Simulation summary

| compound | space group | functional | remark | result |
|---|---|---|---|---|
| langasite-type Ba3Ga3TaSi2O14 | - | DFT (r2SCAN) | signs depend on the cell's orientation | linear electrooptic coefficient r11 (electronic only) 0.41 pm/V; linear electrooptic coefficient r41 (electronic only) 0.00 pm/V |
| HgCd3Te4 | P-43m | r2SCAN and r2SCAN+rVV10 | signs depend on the cell's orientation | linear electrooptic coefficient r41 (electronic only) -7.24 pm/V |
| NaZn(CO3)(OH) | Pc | DFT (r2SCAN) | signs depend on the cell's orientation | linear electrooptic coefficient r23 (electronic only) 1.05 pm/V; linear electrooptic coefficient r42 (electronic only) 1.02 pm/V; linear electrooptic coefficient r33 (electronic only) -0.74 pm/V; linear electrooptic coefficient r62 (electronic only) 0.06 pm/V; linear electrooptic coefficient r21 (electronic only) 0.04 pm/V; linear electrooptic coefficient r13 (electronic only) 0.01 pm/V |
| InNb3(PO4)6 | R3 | DFT (r2SCAN) | signs depend on the cell's orientation | linear electrooptic coefficient r33 (electronic only) 0.87 pm/V; linear electrooptic coefficient r11 (electronic only) 0.54 pm/V; linear electrooptic coefficient r22 (electronic only) -0.38 pm/V; linear electrooptic coefficient r13 (electronic only) -0.27 pm/V; linear electrooptic coefficient r41 (electronic only) 0.00 pm/V; linear electrooptic coefficient r51 (electronic only) -0.28 pm/V |
| KYSiS4 | P21 | DFT (r2SCAN) | signs depend on the cell's orientation | linear electrooptic coefficient r22 (electronic only) -0.95 pm/V; linear electrooptic coefficient r32 (electronic only) 0.52 pm/V; linear electrooptic coefficient r52 (electronic only) -0.11 pm/V; linear electrooptic coefficient r12 (electronic only) 0.27 pm/V; linear electrooptic coefficient r43 (electronic only) 0.42 pm/V; linear electrooptic coefficient r61 (electronic only) 0.29 pm/V |
| Na2CdSnS4 | #82 | r2SCAN and r2SCAN+rVV10 | signs depend on the cell's orientation | linear electrooptic coefficient r41 (electronic only) -2.05 pm/V; linear electrooptic coefficient r63 (electronic only) -2.04 pm/V; linear electrooptic coefficient r13 (electronic only) -0.21 pm/V; linear electrooptic coefficient r51 (electronic only) -0.21 pm/V |
| PbAl2O4 | #40 | DFT (r2SCAN) | signs depend on the cell's orientation | linear electrooptic coefficient r51 (electronic only) -0.10 pm/V; linear electrooptic coefficient r42 (electronic only) 0.31 pm/V; linear electrooptic coefficient r13 (electronic only) -0.10 pm/V; linear electrooptic coefficient r23 (electronic only) 0.32 pm/V; linear electrooptic coefficient r33 (electronic only) -1.09 pm/V |
| rhabdophane-type NdPO4 | - | DFT (r2SCAN) | signs depend on the cell's orientation | linear electrooptic coefficient r41 (electronic only) 0.00 pm/V |
| CaMg2AsP | #156 | DFT (r2SCAN) | signs depend on the cell's orientation | linear electrooptic coefficient r33 (electronic only) 0.51 pm/V; linear electrooptic coefficient r51 (electronic only) 0.13 pm/V; linear electrooptic coefficient r22 (electronic only) -0.11 pm/V; linear electrooptic coefficient r13 (electronic only) 0.13 pm/V |
| BiTeI | #156 | r2SCAN and r2SCAN+rVV10 | signs depend on the cell's orientation | linear electrooptic coefficient r51 (electronic only) 2.35 pm/V; linear electrooptic coefficient r33 (electronic only) -0.28 pm/V; linear electrooptic coefficient r22 (electronic only) 1.41 pm/V; linear electrooptic coefficient r13 (electronic only) 1.43 pm/V |
| Mg2HfSnO6 | #146 | DFT (r2SCAN) | signs depend on the cell's orientation | linear electrooptic coefficient r33 (electronic only) 1.07 pm/V; linear electrooptic coefficient r13 (electronic only) -0.21 pm/V; linear electrooptic coefficient r22 (electronic only) -0.45 pm/V; linear electrooptic coefficient r11 (electronic only) 0.12 pm/V; linear electrooptic coefficient r41 (electronic only) 0.00 pm/V; linear electrooptic coefficient r51 (electronic only) -0.21 pm/V |